Computed values

At the r2SCAN+rVV10 level, C8H9F2N3O4 [#4] shows an elastic constant (C46) of -2.5 GPa.

At the r²SCAN level, Ba3Zn3Al [#63] (remark: metallic, and in good metals electrons carry most of the heat) shows a bulk over shear modulus of 1.96, a longitudinal sound speed of 2.90 km/s, a transverse sound speed of 1.60 km/s, a mean sound speed of 1.78 km/s, a Debye temperature of 168 K and a minimum lattice thermal conductivity of 0.34 W/(m K).